Q: What does HSE06 give for a Hf vacancy defect in a-HfO (atomic ratio Hf:O = 33.3:66.7) (average over sites) (remark: this method failed its lab check; a learned potential made the glass)?
A: The ε(−2/−3) − Ev is 2.51 eV, the Ec − ε(−2/−3) is 3.10 eV, the ε(−3/−4) − Ev is 1.75 eV, the Ec − ε(−3/−4) is 3.87 eV, the ε(−2/−4) − Ev is 2.13 eV and the Ec − ε(−2/−4) is 3.49 eV.

Task: estimate the r²SCAN result for Al on Ga's site next to a vacancy of In in InGaZnO4 [P2/m] (an ordered alloy) (remark: Al_Ga–v_In(-2) can rearrange into a lower defect; Al_Ga–v_In can rearrange into a lower defect).
Answer: ε(−2/−3) − Ev 0.72 eV

Task: estimate the HSE06 result for C on N's site in BN [F-43m] (remark: further charges may be stable).
Answer: ε(0/−1) − Ev 1.10 eV and Ec − ε(0/−1) 4.69 eV

Measurements on CSi (4H, P63mc) find a defect level above the valence band of 220 meV (for Al, acceptor, average level) and a defect level above the valence band of 0.2 eV (for Al, acceptor).
Task: estimate the r²SCAN with HSE06 band edges result for an Al-for-Si substitution in 10H-CSi [P3m1, #156] (Wyckoff site 1b, x = 1/3, y = 2/3, z = 0.1) (remark: further charges may be stable).
Answer: ε(0/−1) − Ev 0.51 eV and Ec − ε(0/−1) 2.39 eV

Q: What does HSE06 give for a native N interstitial in wurtsalt N2ZnZr [P3m1, #156] (remark: further charges may be stable)?
A: The ε(−1/−3) − Ev is 3.14 eV and the Ec − ε(−1/−3) is 0.07 eV.

Q: What does r²SCAN+rVV10 with HSE06 band edges give for N on Se's site in CdZn4Te4Se [Imm2]?
A: The ε(0/−1) − Ev is 0.04 eV and the Ec − ε(0/−1) is 1.98 eV.

Task: estimate the r²SCAN with HSE06 band edges result for F vacancy in SrCuSeF [P4/nmm].
Answer: ε(+1/0) − Ev 1.67 eV and Ec − ε(+1/0) 0.81 eV

Q: What does r²SCAN+rVV10 with HSE06 band edges give for a N-for-Te substitution in tetragonal AsCuGa2Te2 [I-4m2, #119]?
A: The ε(0/−1) − Ev is 0.03 eV and the Ec − ε(0/−1) is 0.91 eV.